DFT results

| Crystal | Symmetry | Method | Result |
|---|---|---|---|
| trigonal LuCuMn2O4 | P-3m1 | r²SCAN+U | volume of the unit cell 110.9 Å³; number of atoms in the cell 8 |
| monoclinic Sr19Ga2Sn19O40 | C2 | HSE06+D3 | volume of the unit cell (Z = 2) 3106 Å³ |
| wurtzite GaN | - | DFT-PBE | volume of the unit cell 46.99 Å³; number of atoms in the cell 4 |
| B2 LaIn | - | SevenNet-l3i5 (machine-learned potential) | volume of the unit cell (Z = 1) 62.19 Å³ |
| monoclinic Li4Ni3Ti3Sb2O16 | C2/m | r²SCAN+U | volume of the unit cell (56 atoms) 609.3 Å³ |
| tetragonal Ta2NbC3 | I4/mmm | DFT-PBEsol | volume of the unit cell (12 atoms) 131.8 Å³ |
| cubic CuSe | F-43m | r²SCAN+rVV10 | volume of the unit cell 159.0 Å³; number of atoms in the cell 8 |
| hexagonal WZrMo2S8 | P-6m2 | r²SCAN+D3(BJ) | volume of the unit cell 227.0 Å³; number of atoms in the cell 12 |
| trigonal Ga5AlP6 | P3m1 | PET-OMAD-S+D3(BJ) (machine-learned potential) | volume of the unit cell 235.4 Å³; number of atoms in the cell 12; volume per atom 19.62 Å³ |
| trigonal Y2FeBr2 | P-3m1 | r²SCAN+rVV10 | volume of the unit cell 134.0 Å³; number of atoms in the cell 5 |
| trigonal HfTeSe | P3m1 | r²SCAN+D4 | volume of the unit cell (3 atoms) 85.89 Å³ |
| trigonal Ni2In3 | P-3m1 | DFT-r2SCAN | volume of the unit cell (Z = 1) 88.13 Å³ |